{"formula": "BaMgSe2", "sg": "P4/mmm", "xc": "PET-OMAD-S (machine-learned potential)", "conventional cell volume [Å³]": 117.3, "number of atoms in the cell": 4}
{"formula": "CS2", "sg": "Cmce", "xc": "r²SCAN+rVV10", "unit cell volume [Å³]": 302.9, "number of formula units Z": 4}
{"formula": "titanium niobium vanadium oxide Ti2NbVO8", "sg": "Immm", "xc": "PET-OMat-S (machine-learned potential)", "unit cell volume (Z = 2) [Å³]": 268.1}
{"formula": "Zr6Pb3C4", "sg": "R3m", "xc": "r²SCAN", "unit cell volume (hexagonal axes) [Å³]": 698.1, "number of formula units Z": 3}
{"formula": "orthorhombic NiSi", "sg": "Pnma", "xc": "MACE-MPA-0 (machine-learned potential)", "unit cell volume [Å³]": 96.63, "number of formula units Z": 4}
{"formula": "AgCs2SbCl6 double perovskite", "sg": "Fm-3m", "xc": "r²SCAN", "unit cell volume [Å³]": 1223, "number of atoms in the cell": 40}
{"formula": "LaLuO3", "sg": "C2/m", "xc": "r²SCAN", "volume of the unit cell (20 atoms) [Å³]": 294.5}
{"formula": "V3CrC2N2", "sg": "P-6m2", "xc": "r²SCAN", "cell volume V [Å³]": 70.92, "number of formula units Z": 1}